Compound; Space group; Case; Functional; Result
Cr2CoGe; F-43m; -; PBEsol+DMFT; "largest lasting magnetic moment of any d shell in the paramagnetic regime 1.033 μ_B; highest instantaneous on-site magnetic moment of the d electrons 2.160 μ_B; quasi-particle mass in units of the bare band mass 1.847"
Sc2TiZnN; P4/mmm; -; PBEsol+DMFT; "largest lasting magnetic moment of any d shell in the paramagnetic regime 0.189 μ_B; highest instantaneous on-site magnetic moment of the d electrons 1.622 μ_B; quasi-particle mass in units of the bare band mass 1.159"
NbPdSi; I4mm; -; PBEsol+DMFT; "largest lasting magnetic moment of any d shell in the paramagnetic regime 0.120 μ_B; highest instantaneous on-site magnetic moment of the d electrons 1.732 μ_B; quasi-particle mass in units of the bare band mass 1.096"
BaMn2As2O; P4/mmm; neutral As-on-Mn antisite, 24-atom cell; PBEsol+DMFT; "largest lasting magnetic moment of any d shell in the paramagnetic regime 3.866 μ_B; highest instantaneous on-site magnetic moment of the d electrons 3.995 μ_B"
NbMoSe4; R3m; 1 + 1 superlattice; PBEsol+DMFT; "largest lasting magnetic moment of any d shell in the paramagnetic regime 0.246 μ_B; highest instantaneous on-site magnetic moment of the d electrons 1.768 μ_B; quasi-particle mass in units of the bare band mass 1.153"
MnAl; Pm-3m; +0.8% biaxial strain in the (110) plane; PBEsol+DMFT; "largest lasting magnetic moment of any d shell in the paramagnetic regime 2.555 μ_B; highest instantaneous on-site magnetic moment of the d electrons 2.962 μ_B"
2H-BaNiO3; P63/mmc; -; PBEsol+DMFT; "largest lasting magnetic moment of any d shell in the paramagnetic regime 0.046 μ_B; highest instantaneous on-site magnetic moment of the d electrons 1.177 μ_B"
MoCo5Al2; R-3m; -; PBEsol+DMFT; "largest lasting magnetic moment of any d shell in the paramagnetic regime 1.606 μ_B; highest instantaneous on-site magnetic moment of the d electrons 1.865 μ_B; quasi-particle mass in units of the bare band mass 3.140"
BaPdAs; -; slab cut parallel to the (11-20) plane, roughly 9 Å in thickness, outermost Pd sites occupied by Ni; PBEsol+DMFT; "largest lasting magnetic moment of any d shell in the paramagnetic regime 0.614 μ_B; highest instantaneous on-site magnetic moment of the d electrons 1.013 μ_B; quasi-particle mass in units of the bare band mass 1.761"
FeAl; Imma; -; PBEsol+DMFT; "largest lasting magnetic moment of any d shell in the paramagnetic regime 1.186 μ_B; highest instantaneous on-site magnetic moment of the d electrons 2.006 μ_B; quasi-particle mass in units of the bare band mass 3.192"
HfNbTaTiC4; P-1; -; PBEsol+DMFT; "largest lasting magnetic moment of any d shell in the paramagnetic regime 0.053 μ_B; highest instantaneous on-site magnetic moment of the d electrons 1.650 μ_B; quasi-particle mass in units of the bare band mass 1.037"
CoCu5; P4/mmm; uniaxially strained by +2.25% along [001], zero transverse strain; PBEsol+DMFT; "largest lasting magnetic moment of any d shell in the paramagnetic regime 1.238 μ_B; highest instantaneous on-site magnetic moment of the d electrons 1.702 μ_B; quasi-particle mass in units of the bare band mass 3.349"
Cr4AgZnO8; F-43m; -; PBEsol+DMFT; "largest lasting magnetic moment of any d shell in the paramagnetic regime 2.798 μ_B; highest instantaneous on-site magnetic moment of the d electrons 2.978 μ_B"
TaV3Ga2C2; P3m1; -; PBEsol+DMFT; "largest lasting magnetic moment of any d shell in the paramagnetic regime 0.212 μ_B; highest instantaneous on-site magnetic moment of the d electrons 1.802 μ_B"
PtNi2Ge4; R-3m; -; PBEsol+DMFT; "largest lasting magnetic moment of any d shell in the paramagnetic regime 0.023 μ_B; highest instantaneous on-site magnetic moment of the d electrons 0.986 μ_B; quasi-particle mass in units of the bare band mass 1.088"
RuPt5; C2/m; at 16 GPa; PBEsol+DMFT; "largest lasting magnetic moment of any d shell in the paramagnetic regime 0.282 μ_B; highest instantaneous on-site magnetic moment of the d electrons 1.613 μ_B; quasi-particle mass in units of the bare band mass 1.072"